crystal & space group & theory & result \\
\hline
Ba2CaAlGaP4 & Cm, no. 8 & PET-OMat-S+D3(BJ) (machine-learned potential) & cell volume 437.5 Å³; number of atoms in the cell 18; volume per atom 24.31 Å³ \\
La2(CN2)NI & Cmmm, no. 65 & r²SCAN & cell volume 553.8 Å³; number of formula units Z 4 \\
potassium telluride (K5Te3) & I4/m, no. 87 & r2SCAN+rVV10 & cell volume 1183 Å³; number of formula units Z 4 \\
Ti2MoNi intermetallic & Cmmm, no. 65 & LDA & cell volume (Z = 2) 110.3 Å³ \\
PbBiSbTe4 & I-4m2, no. 119 & r²SCAN & cell volume (14 atoms) 502.6 Å³ \\
cesium zinc iodide (Cs2Zn3I8) & Cm, no. 8 & r2SCAN+rVV10 & cell volume 1063 Å³; number of formula units Z 2; volume per atom 40.88 Å³ \\
Rh3InPb2 & P-6m2 & GGA-PBEsol & cell volume (Z = 1) 120.7 Å³ \\
HfScInAl intermetallic & I4/mmm, no. 139 & vdW-DF3-opt2 & cell volume (Z = 4) 319.7 Å³ \\